Computed values

## CdAgCu (I4mm)
PBEsol results
cell volume: 94.78 Å³
number of atoms in the cell: 6

## columbite ferrous niobate
r²SCAN results
cell volume: 410.0 Å³
number of atoms in the cell: 36

## Heusler TiAlRu2 (Fm-3m)
PET-MAD-S 1.6 (machine-learned potential) results
cell volume: 221.9 Å³
number of formula units Z: 4

## LaFeIn4 (#51)
PBE results
cell volume: 282.2 Å³
number of formula units Z: 2

## K4Be4AsP3 (#44)
r²SCAN results
cell volume: 509.9 Å³
number of formula units Z: 2

## MgSn2GeO4 (#8)
rev-vdW-DF2 results
cell volume (Z = 2): 244.2 Å³

## Ba2STe (#123)
SG4 results
cell volume: 148.3 Å³
number of formula units Z: 1

## NaGaTi2O2 (#164)
r²SCAN results
cell volume (6 atoms): 74.46 Å³

## TlCuCr4Se8 (#216)
r²SCAN results
cell volume (Z = 4): 1220 Å³

## Be3PbS4 (#215)
HSE06 results
cell volume (Z = 1): 151.0 Å³

## SrNi2In2 (#12)
PBEsol results
cell volume (Z = 2): 207.5 Å³

## SrMgPdCu (#160)
r²SCAN results
cell volume (hexagonal axes, Z = 3): 278.4 Å³
volume per atom: 23.20 Å³

## MoPO5 (#85)
PBEsol results
cell volume: 162.2 Å³
number of atoms in the cell: 14

## GdRh2Si2 (#139)
revPBE+D3 results
cell volume (10 atoms): 158.3 Å³

## MgCu2GeSe4 (I-4)
r²SCAN results
cell volume (16 atoms): 361.9 Å³
volume per atom: 22.62 Å³

## SrAg4Sb2 (#166)
PBE results
cell volume (hexagonal axes): 503.6 Å³
number of formula units Z: 3
volume per atom: 23.98 Å³

## ScYPt2 (#123)
OFR2 results
cell volume (4 atoms): 76.04 Å³

## BaFe2HfO6 (R3)
PBE results
cell volume (hexagonal axes, 30 atoms): 380.7 Å³
volume per atom: 12.69 Å³

## TbCrTeO6 (#163)
PBE+U results
cell volume (Z = 2): 230.2 Å³
volume per atom: 12.79 Å³

## Y10PN (P2/m)
HSE06 results
cell volume (12 atoms): 352.0 Å³

## Ti10Mo3Al7 (#166)
PBE results
cell volume (hexagonal axes, 60 atoms): 965.4 Å³

## disodium tetrachloropalladate (#14)
r2SCAN+rVV10 results
cell volume: 314.0 Å³
number of formula units Z: 2

## RaCaSe2 (#166)
optB88-vdW results
cell volume (hexagonal axes): 387.9 Å³
number of atoms in the cell: 12

## Ca3YSi4 (#25)
r²SCAN results
cell volume (8 atoms): 184.5 Å³